DFT results

Crystal, Symmetry, Functional, Result
tetragonal FeCu2Ga3, P4/mmm, DFT (LDA), conventional cell volume (6 atoms) 73.55 Å³; volume per atom 12.26 Å³
triclinic PdIn2SiSe6, P-1, r²SCAN+rVV10, volume of the unit cell 506.0 Å³; number of formula units Z 2
trigonal AuGeTe, P-3m1, r²SCAN+D4, volume of the conventional unit cell (Z = 2) 148.4 Å³; volume per atom 24.73 Å³
post-perovskite Mn2O3, Cmcm, DFT (r2SCAN), volume of the conventional unit cell (Z = 4) 187.0 Å³
cubic NaVBr6, F-43m, hybrid DFT (HSE06), volume of the unit cell (32 atoms) 1074 Å³
hexagonal CaGa2, P63/mmc, DFT-PBE, unit cell volume (Z = 2) 130.5 Å³; volume per atom 21.76 Å³
orthorhombic Ru2AsTe, Pmm2, DFT-PBEsol, conventional cell volume (4 atoms) 72.51 Å³
MgCd2ZnTe4, I-42m, DFT (r2SCAN), unit cell volume 531.7 Å³; number of atoms in the cell 16; volume per atom 33.23 Å³
tetragonal Cs2PbH4, I4/mmm, revTPSS, unit-cell volume (Z = 2) 339.8 Å³
rhombohedral Cd3ZnS3Te, R3m, PET-OMAD-S (machine-learned potential), unit cell volume (hexagonal axes) 608.8 Å³; number of formula units Z 3
trigonal In2Ga5AlP8, P3m1, DFT-PBEsol, conventional cell volume (16 atoms) 342.8 Å³; volume per atom 21.42 Å³
V2CrFe, Fm-3m, DFT-PBEsol, conventional cell volume 184.8 Å³; number of formula units Z 4; volume per atom 11.55 Å³